First-principles data

formula & space group & case & method & remark & result & experimental value \\
\hline
CaMgCu2 & R-3m & - & r2SCAN meta-GGA & metallic, and in good metals electrons carry most of the heat & Pugh ratio (K/G) 2.32; longitudinal speed of sound 4.27 km s⁻¹; shear sound velocity 2.23 km s⁻¹; average elastic wave velocity vm 2.49 km s⁻¹; characteristic Debye temperature Θ 270 K; amorphous limit of the lattice thermal conductivity 0.64 W/(m·K) & - \\
Mn2GeSe4 & No. 121 & - & r2SCAN+rVV10 & - & mean on-site force constant Φii of Mn 108 N/m; mean on-site force constant Φii of Ge 208 N/m; mean on-site force constant Φii of Se 122 N/m & - \\
Re/Cd2SeTe(001) Schottky junction & - & - & r2SCAN meta-GGA & - & energy per unit interface area 1.49 J/m^2 & - \\
Sc3C2 & No. 62 & - & a learned potential, on a structure that the potential relaxed and DFT didn't & - & mean atomic volume of the structure optimised with a machine-learned potential and not with DFT 14.30 Å³/atom; MLIP formation energy (MLIP-relaxed structure, no DFT relaxation) -0.468 eV atom⁻¹; energy relative to competing phases from a machine-learning potential, on a geometry optimized with the potential but not with DFT 154 meV per atom & - \\
C12H11NO2S2 & No. 2 & - & r2SCAN+rVV10 & - & formation energy from the elements -0.1 eV atom⁻¹ & - \\
Zn2P2S6 (zinc phosphorus trisulfide) & No. 2 & - & r2SCAN+rVV10 & - & energy above the convex hull 1 meV per atom; cohesive energy of the solid 3.42 eV atom⁻¹; ρ_calc 3.05 g cm⁻³ & Zn2P2S6 (monoclinic, C2/m): density = 3.24 g/cm³ (calculated from X-ray cell) \\
Nb5Ir4Pd & P4/mmm & (101) surface, 5.6 Å film & HSE06 hybrid DFT & - & work function 4.0 eV & - \\
Ti4ZnN2(0001) slab & No. 166 & slab: large & RPBE & - & DFT-RPBE adsorption energy E_ads of O -2.928 eV & - \\